crystal; space group; functional; result
hexagonal Zr3RhSi3Ge2; P-62m; PET-MAD-S 1.6 (machine-learned potential); "volume of the unit cell 150.5 Å³; number of atoms in the cell 9"
monoclinic SnSiF6; C2/c; r²SCAN+rVV10; "unit cell volume 392.0 Å³; number of formula units Z 4"
trigonal silver aluminium sulfide; P3m1; PET-OMat-S (machine-learned potential); "conventional cell volume 74.84 Å³; number of formula units Z 1"
Cd2LaRh; Cmcm; r2SCAN; "volume of the conventional unit cell 363.9 Å³; number of formula units Z 4"
tetragonal CuCo2Ni; P4/mmm; PBEsol; "cell volume V 42.57 Å³; number of atoms in the cell 4; volume per atom 10.64 Å³"
cubic La3AlC; Pm-3m; MS2; "unit cell volume 139.1 Å³; number of atoms in the cell 5; volume per atom 27.81 Å³"
GeSiB38As38; P3; HSE06; "cell volume V (78 atoms) 1073 Å³; volume per atom 13.76 Å³"
tetragonal Zn5S2Te3; I-4m2; PBEsol; "conventional cell volume 483.3 Å³; number of formula units Z 2; volume per atom 24.16 Å³"